First-principles data

At the GGA-PBEsol level, fcc palladium shows a cell volume (4 atoms) of 58.39 Å³. At the r2SCAN+rVV10 level, ordered Na0.5Li0.5GaTe2 (I-4, tetragonal) shows a cell volume (16 atoms) of 506.9 Å³ and a volume per atom of 31.68 Å³. At the PET-OMat-S (machine-learned potential) level, Ni2Pt2CoFe3 (Pmmm, orthorhombic) shows a cell volume (8 atoms) of 100.2 Å³. According to GGA-PBEsol, SnCuSc (Pnma, orthorhombic) has a cell volume (12 atoms) of 221.8 Å³.